Compound & Space group & Case & Functional & Remark & Result \\
\hline
CsAgPuCl6 & P-31c & - & r2SCAN+rVV10 & - & nearest neighbours (Pu–Cl) 2.61 Å; nearest neighbours (Ag–Cl) 2.73 Å; nearest neighbours (Cs–Cl) 3.42 Å \\
LuNi4B & P6/mmm & - & r2SCAN meta-GGA & - & field gradient Vzz (B) -0.66 ×10²¹ V/m²; field gradient's asymmetry (B) 0.00; quadrupole coupling size (B) 0.648 MHz; highest NQR line (B) 0.324 MHz \\
Sc2InN & P6_3/mmc & - & r2SCAN meta-GGA & - & interband ε2 (3 eV) 9.8; interband ε2 (5 eV) 8.2 \\
AgZnGaTe3 & Cm & interstitial H, in the growth that favours it most & r2SCAN+rVV10 with HSE06 band edges & - & formation energy with Fermi level at valence band top (charge +1) 1.31 eV; formation energy with Fermi level at valence band top (charge -1) 2.30 eV \\
Pr3WO6(BO3) & P6_3 & - & r2SCAN meta-GGA & - & powder d 0.61 pm/V; largest d with pump and harmonic polarised alike 1.44 pm/V; Miller ratio 0.019 pm/V \\
V2PtGa & P4/mmm & - & r2SCAN meta-GGA & - & sizes of spin moments (with spin-orbit coupling, V) 1.47 μB \\
Ca2Ni2In & Immm & - & r2SCAN meta-GGA & - & plasma frequency 4.31 eV; rms Fermi velocity 4.67 ×10⁵ m/s; resistivity times mean free path 13.4 ×10⁻¹⁶ Ω m²; lowest plasma frequency 3.50 eV; highest plasma frequency 5.54 eV; resistivity times mean free path along best axis 8.77 ×10⁻¹⁶ Ω m² \\
VSb2 & C2/m & - & r2SCAN meta-GGA & - & elastic constant (C44) 93.3 GPa; elastic constant (C55) 66.4 GPa; elastic constant (C66) 61.5 GPa; elastic constant (C15) 5.4 GPa; elastic constant (C25) 14.4 GPa; elastic constant (C35) -14.1 GPa \\
CaCu2Ge2 & I4/mmm & holes & r2SCAN+SOC & The undoped crystal's own electrons and holes change the coefficient by 10 μV/K or more up to 10²¹ per cm³ at 300 K, up to 10²¹ at 600 K and up to 10²¹ at 900 K, and the second set's often at heavier doping and lower temperature too. Those values hang on the overlap, and on giving electrons and holes the same relaxation time. r2SCAN can close a real gap & Seebeck coefficient at 300 K (doping 1e+18 per cm³) 2 μV/K; Seebeck coefficient at 300 K (doping 1e+19 per cm³) 2 μV/K; Seebeck coefficient at 300 K (doping 1e+20 per cm³) 2 μV/K; Seebeck coefficient at 300 K (doping 1e+21 per cm³) 1 μV/K \\
SmTe2 (samarium ditelluride) & P4/nmm & - & r2SCAN+SOC & The undoped crystal's own electrons and holes change the coefficient by 10 μV/K or more up to 10²⁰ per cm³ at 300 K, up to 10²¹ at 600 K and up to 10²¹ at 900 K, and the second set's often at heavier doping and lower temperature too. Those values hang on the overlap, and on giving electrons and holes the same relaxation time. r2SCAN can close a real gap & undoped conductivity over relaxation time (a, 300 K) 650 ×10¹⁸ per Ω m s; undoped conductivity over relaxation time (a, 600 K) 650 ×10¹⁸ per Ω m s; undoped conductivity over relaxation time (a, 900 K) 650 ×10¹⁸ per Ω m s; undoped conductivity over relaxation time (c, 300 K) 4.9 ×10¹⁸ per Ω m s; undoped conductivity over relaxation time (c, 600 K) 5.0 ×10¹⁸ per Ω m s; undoped conductivity over relaxation time (c, 900 K) 5.2 ×10¹⁸ per Ω m s \\
crystalline Zr3Ti in contact with amorphous HfO2, interfacial oxygen 4.5 nm⁻² & - & - & r2SCAN with HSE06 band edges & a learned potential made the glass; doubtful & hole barrier 4.452 eV \\
Al0.5Ga0.5As0.8125Sb0.1875/GaAs on GaAs(001) & - & - & HSE06+SOC & - & electron barrier from the first layer into the second -0.284 eV; hole barrier from the first layer into the second 0.029 eV; theoretical first layer's gap 1.559 eV; theoretical second layer's gap 1.304 eV \\
BaAu2GeTe2S2 & C2 & - & r2SCAN+rVV10 & - & elastic constant (C11) 46.2 GPa; elastic constant (C12) 21.3 GPa; elastic constant (C13) 25.5 GPa; elastic constant (C22) 41.1 GPa; elastic constant (C23) 19.7 GPa; elastic constant (C33) 64.3 GPa \\
NaBiTeS & R3m & - & r2SCAN+rVV10 shifted to the HSE06 gap & - & theoretical onset above band gap 0.12 eV; onset of direct absorption at 10 per μm 2.41 eV; direct absorption at 589 nm 0.00 per μm; efficiency of an ideal solar cell 0.5 μm thick by direct absorption 18.5 % \\
Nd2MgGe2 & P4/mbm & - & r2SCAN meta-GGA & - & electrons per atom (filled shells, Nd 5d) 2.3; band centre from the Fermi level (filled shells, Nd 5d) -1.87 eV; electrons per atom (filled shells, Ge 4s) 1.4; band centre from the Fermi level (filled shells, Ge 4s) -8.40 eV; electrons per atom (filled shells, Ge 4p) 3.1; band centre from the Fermi level (filled shells, Ge 4p) -2.28 eV \\
Ag2ScInO4 & P-3m1 & O vacancy, site 2d at 1/3 2/3 0.08 & HSE06 hybrid DFT & further charges may be stable & transition level above valence band (+2/+1) 0.84 eV; transition level below conduction band (+2/+1) 1.33 eV; transition level above valence band (+1/0) 1.55 eV; transition level below conduction band (+1/0) 0.63 eV \\
Na2ZrGe2O7 & P-1 & calculated at 300 K & r2SCAN meta-GGA & - & median free path (heat carriers) 4.6 nm; median speed (heat carriers) 2.4 km/s; median lifetime (heat carriers) 1.9 ps \\
SrPd3Ge2 & Imma & - & r2SCAN meta-GGA & - & elastic constant (C11) 190 GPa; elastic constant (C12) 87.2 GPa; elastic constant (C13) 85.5 GPa; elastic constant (C22) 140 GPa; elastic constant (C23) 70.5 GPa; elastic constant (C33) 150 GPa \\
Na4Bi2O5 & P-1 & - & HSE06, with r2SCAN's spin-orbit correction & - & theoretical band gap in the photodiode 3.00 eV \\
La2Pd3Al9 & Cmcm & - & r2SCAN meta-GGA & - & plasma frequency 2.16 eV; rms Fermi velocity 2.85 ×10⁵ m/s; resistivity times mean free path 33.0 ×10⁻¹⁶ Ω m²; lowest plasma frequency 1.78 eV; highest plasma frequency 2.74 eV; resistivity times mean free path along best axis 21.0 ×10⁻¹⁶ Ω m² \\
MgLaAg2Ga2 & P-3m1 & - & r2SCAN+D3(BJ) & - & volume 21 Å³ per atom \\
Cs2SrNb6Cl18 & R-3 & - & r2SCAN+rVV10 & - & energy above hull 0.0 meV/atom; cohesive energy 4.42 eV/atom; density 3.80 g/cm³ \\
MnNbMoO6 & P4_2nm & - & r2SCAN+U & - & hole mass (in the ab plane) 1.1 m_e \\
CsBi2Br7 & P-1 & neutral Br vacancy defect (Vac_Br) (site 4 of 7), supercell size: 40 atoms, reference: pure elements & DFT (PBEsol) & - & defect formation energy 2.4 eV \\